First-principles data

compound & symmetry & system & method & remark & result \\
\hline
chalcopyrite AgGaSe2 & I-42d & interstitial Ga & r2SCAN+rVV10 with HSE06 band edges & further charges may be stable & transition level above valence band (+1/0) 1.42 eV; transition level below conduction band (+1/0) 0.01 eV \\
CoNi₆Rh & P4/mmm & - & r²SCAN & - & states at the Fermi level 0.99 per eV per atom \\
CuSnF₆ & C2/c & - & r²SCAN & - & vibrational free energy (50 K) 52 meV/atom; vibrational free energy (100 K) 50 meV/atom; vibrational free energy (200 K) 37 meV/atom; vibrational free energy (298 K) 16 meV/atom; vibrational free energy (600 K) -88 meV/atom; vibrational free energy (1000 K) -282 meV/atom \\
mullite-type Al₅O₆(BO₃) & - & (110) slab, top layer O (out of AlO₂), then AlO (out of AlO₂) and Al, from the bulk band edges & r²SCAN & - & surface electron affinity 2.7 eV \\
SnGe₁₄Si & R3m & neutral interstitial H atom, 48-atom supercell, referenced to the pure elements & r2SCAN+rVV10 & doubtful: it includes the strain energy of another functional's geometry & formation energy 1.5 eV \\
Ga₂Al₂As₂O₉ & Pbam & F substituting for O, 2c position, (x, y, z) = (0, 0.5, 0) & r2SCAN with HSE06 band edges & - & zero phonon line (hole capture at charge -1) 3.49 eV; relaxation energy (hole capture at charge -1) 2.11 eV; emission peak if radiative (hole capture at charge -1) 1.38 eV; emission width at 300 K (hole capture at charge -1) 0.82 eV \\
InAlN₂ & Pmc2₁ & vacant N site, 2a position, fractional coordinates 0, 0.19, 0.59, equilibrated with the crystal's decomposition phases & r2SCAN with HSE06 band edges & further charges may be stable & formation energy with Fermi level at valence band top (charge +3) -0.17 eV; formation energy with Fermi level at valence band top (charge +2) 0.18 eV; formation energy with Fermi level at valence band top (charge +1) 0.55 eV; formation energy with Fermi level at valence band top (charge 0) 3.03 eV \\
Au(AsF6)2 & P-1 & - & r2SCAN+rVV10 & - & field gradient Vzz (As) -4.85 ×10²¹ V/m²; field gradient's asymmetry (As) 0.96; quadrupole coupling size (As) 36.5 MHz; highest NQR line (As) 20.9 MHz \\
C₃H₅N₉ & P1̄ & - & mBEEF & - & calculated band gap 3.7 eV \\
K₅AuP₂ & P6₃/mmc & Sr substituting for K, Wyckoff 4f, x = 1/3, y = 2/3, z = 0.05, chemical potentials most favourable to this defect & r2SCAN+rVV10 with HSE06 band edges & - & formation energy with Fermi level in mid gap 0.21 eV \\
TiRuCu₂ & P4/mmm & - & HSE06 & - & lowest optical phonon at the zone centre (negative if imaginary) 164.1 cm⁻¹ \\
Sc4IrAl3 & Pmmm & - & r²SCAN & - & shear modulus 51 GPa; Young's modulus 131 GPa \\